Calculated properties

[r2SCAN+rVV10] Ge3TeSe2 (space group #156), at 300 kelvin: lattice thermal conductivity along the a axis within a single 100 nm grain = 2.2 W m-1 K-1, lattice thermal conductivity κ_L of an individual 100 nm crystallite along the b axis = 2.2 W m-1 K-1, grain-interior phonon thermal conductivity parallel to c at 100 nm grain size = 1.0 W m-1 K-1
[r2SCAN meta-GGA] La2WN4 (space group Fddd), at 300 K: lattice thermal conductivity along the a axis within a single 100 nm grain = 3.7 W m-1 K-1, lattice thermal conductivity κ_L of an individual 100 nm crystallite along the b axis = 4.0 W m-1 K-1, grain-interior phonon thermal conductivity parallel to c at 100 nm grain size = 3.9 W m-1 K-1
[r2SCAN meta-GGA] Hf3N4 (trihafnium tetranitride) (space group #12), at 300 kelvin: lattice thermal conductivity along the a axis within a single 100 nm grain = 5.9 W m-1 K-1, lattice thermal conductivity κ_L of an individual 100 nm crystallite along the b axis = 12 W m-1 K-1, grain-interior phonon thermal conductivity parallel to c at 100 nm grain size = 6.7 W m-1 K-1
[r2SCAN meta-GGA] Hf2CuLaN4 (space group #63), at 600 kelvin: lattice thermal conductivity along the a axis within a single 100 nm grain = 3.3 W m-1 K-1, lattice thermal conductivity κ_L of an individual 100 nm crystallite along the b axis = 2.0 W m-1 K-1, grain-interior phonon thermal conductivity parallel to c at 100 nm grain size = 1.5 W m-1 K-1
[r2SCAN meta-GGA] ordered CaSe0.2S0.8 (space group #12), at 600 kelvin: lattice thermal conductivity along the a axis within a single 100 nm grain = 3.3 W m-1 K-1, lattice thermal conductivity κ_L of an individual 100 nm crystallite along the b axis = 4.1 W m-1 K-1, grain-interior phonon thermal conductivity parallel to c at 100 nm grain size = 3.2 W m-1 K-1
[r2SCAN meta-GGA] SnSc3K3S8 (space group #166), at 300 kelvin: lattice thermal conductivity along the a axis within a single 100 nm grain = 2.4 W m-1 K-1, lattice thermal conductivity κ_L of an individual 100 nm crystallite along the b axis = 2.4 W m-1 K-1, grain-interior phonon thermal conductivity parallel to c at 100 nm grain size = 1.2 W m-1 K-1
[r2SCAN meta-GGA] BaB4S7 (space group Pmn21), at 300 K: lattice thermal conductivity along the a axis within a single 100 nm grain = 2.2 W m-1 K-1, lattice thermal conductivity κ_L of an individual 100 nm crystallite along the b axis = 3.9 W m-1 K-1, grain-interior phonon thermal conductivity parallel to c at 100 nm grain size = 4.1 W m-1 K-1
[r2SCAN+rVV10] Sr6Te3Se2S (space group #12), at 300 kelvin: lattice thermal conductivity along the a axis within a single 100 nm grain = 3.5 W m-1 K-1, lattice thermal conductivity κ_L of an individual 100 nm crystallite along the b axis = 3.6 W m-1 K-1, grain-interior phonon thermal conductivity parallel to c at 100 nm grain size = 3.5 W m-1 K-1
[r2SCAN+U] Mn3(PO4)2 (trimanganese bis(orthophosphate)) (space group #14), at 300 kelvin: lattice thermal conductivity along the a axis within a single 100 nm grain = 1.4 W m-1 K-1, lattice thermal conductivity κ_L of an individual 100 nm crystallite along the b axis = 2.0 W m-1 K-1, grain-interior phonon thermal conductivity parallel to c at 100 nm grain size = 1.2 W m-1 K-1
[r2SCAN+rVV10] α-TiNI (space group Pmmn), at 300 K: lattice thermal conductivity along the a axis within a single 100 nm grain = 8.7 W m-1 K-1, lattice thermal conductivity κ_L of an individual 100 nm crystallite along the b axis = 10 W m-1 K-1, grain-interior phonon thermal conductivity parallel to c at 100 nm grain size = 0.54 W m-1 K-1
[r2SCAN+rVV10] Ca5Sb2Te2 (space group #64), at 600 kelvin: lattice thermal conductivity along the a axis within a single 100 nm grain = 0.58 W m-1 K-1, lattice thermal conductivity κ_L of an individual 100 nm crystallite along the b axis = 0.51 W m-1 K-1, grain-interior phonon thermal conductivity parallel to c at 100 nm grain size = 0.58 W m-1 K-1
[r2SCAN+rVV10] δ-gallium monoselenide, at 300 kelvin: lattice thermal conductivity along the a axis within a single 100 nm grain = 12 W m-1 K-1, lattice thermal conductivity κ_L of an individual 100 nm crystallite along the b axis = 12 W m-1 K-1, grain-interior phonon thermal conductivity parallel to c at 100 nm grain size = 0.57 W m-1 K-1
[r2SCAN+rVV10] YBa2S3 (space group #12), at 600 kelvin (remark: metallic, and in good metals electrons carry most of the heat; the lattice part leaves out scattering by electrons, so may be too high): lattice thermal conductivity along the a axis within a single 100 nm grain = 2.1 W m-1 K-1, lattice thermal conductivity κ_L of an individual 100 nm crystallite along the b axis = 2.0 W m-1 K-1, grain-interior phonon thermal conductivity parallel to c at 100 nm grain size = 1.9 W m-1 K-1
[r2SCAN+rVV10] CdPb2O2Br2 (space group #12), at 600 kelvin: lattice thermal conductivity along the a axis within a single 100 nm grain = 1.1 W m-1 K-1, lattice thermal conductivity κ_L of an individual 100 nm crystallite along the b axis = 1.3 W m-1 K-1, grain-interior phonon thermal conductivity parallel to c at 100 nm grain size = 0.64 W m-1 K-1
[r2SCAN+rVV10] AlSiAsSe (space group #156), at 300 kelvin: lattice thermal conductivity along the a axis within a single 100 nm grain = 18 W m-1 K-1, lattice thermal conductivity κ_L of an individual 100 nm crystallite along the b axis = 18 W m-1 K-1, grain-interior phonon thermal conductivity parallel to c at 100 nm grain size = 0.99 W m-1 K-1
[r2SCAN meta-GGA] Ba3(PO4)2 (space group R-3m), at 300 K: lattice thermal conductivity along the a axis within a single 100 nm grain = 1.4 W m-1 K-1, lattice thermal conductivity κ_L of an individual 100 nm crystallite along the b axis = 1.4 W m-1 K-1, grain-interior phonon thermal conductivity parallel to c at 100 nm grain size = 1.7 W m-1 K-1
[r2SCAN meta-GGA] YbPrS3 (space group #63), at 300 kelvin (remark: metallic, and in good metals electrons carry most of the heat; the lattice part leaves out scattering by electrons, so may be too high): lattice thermal conductivity along the a axis within a single 100 nm grain = 3.2 W m-1 K-1, lattice thermal conductivity κ_L of an individual 100 nm crystallite along the b axis = 1.3 W m-1 K-1, grain-interior phonon thermal conductivity parallel to c at 100 nm grain size = 1.6 W m-1 K-1
[r2SCAN+rVV10] Gd2BaSe4 (space group #62), at 300 kelvin: lattice thermal conductivity along the a axis within a single 100 nm grain = 1.0 W m-1 K-1, lattice thermal conductivity κ_L of an individual 100 nm crystallite along the b axis = 2.6 W m-1 K-1, grain-interior phonon thermal conductivity parallel to c at 100 nm grain size = 1.2 W m-1 K-1
[r2SCAN meta-GGA] Na4UO5 (space group I4/m), at 300 K: lattice thermal conductivity along the a axis within a single 100 nm grain = 2.6 W m-1 K-1, lattice thermal conductivity κ_L of an individual 100 nm crystallite along the b axis = 2.6 W m-1 K-1, grain-interior phonon thermal conductivity parallel to c at 100 nm grain size = 4.9 W m-1 K-1
[r2SCAN+rVV10] MgSrBaS3 (space group #62), at 600 kelvin: lattice thermal conductivity along the a axis within a single 100 nm grain = 0.90 W m-1 K-1, lattice thermal conductivity κ_L of an individual 100 nm crystallite along the b axis = 1.4 W m-1 K-1, grain-interior phonon thermal conductivity parallel to c at 100 nm grain size = 0.78 W m-1 K-1
[r2SCAN meta-GGA] Rh3Mg2O8 (space group #12), at 300 kelvin: lattice thermal conductivity along the a axis within a single 100 nm grain = 3.6 W m-1 K-1, lattice thermal conductivity κ_L of an individual 100 nm crystallite along the b axis = 8.5 W m-1 K-1, grain-interior phonon thermal conductivity parallel to c at 100 nm grain size = 9.1 W m-1 K-1
[r2SCAN meta-GGA] InSbO4 (indium antimonate) (space group #14), at 300 kelvin: lattice thermal conductivity along the a axis within a single 100 nm grain = 11 W m-1 K-1, lattice thermal conductivity κ_L of an individual 100 nm crystallite along the b axis = 11 W m-1 K-1, grain-interior phonon thermal conductivity parallel to c at 100 nm grain size = 12 W m-1 K-1
[r2SCAN meta-GGA] Cu3(PO4)2 (copper(II) orthophosphate) (space group #2), at 300 kelvin: lattice thermal conductivity along the a axis within a single 100 nm grain = 4.6 W m-1 K-1, lattice thermal conductivity κ_L of an individual 100 nm crystallite along the b axis = 2.6 W m-1 K-1, grain-interior phonon thermal conductivity parallel to c at 100 nm grain size = 4.7 W m-1 K-1
[r2SCAN+U] InFeF6 (space group #148), at 600 kelvin: lattice thermal conductivity along the a axis within a single 100 nm grain = 2.1 W m-1 K-1, lattice thermal conductivity κ_L of an individual 100 nm crystallite along the b axis = 2.1 W m-1 K-1, grain-interior phonon thermal conductivity parallel to c at 100 nm grain size = 2.7 W m-1 K-1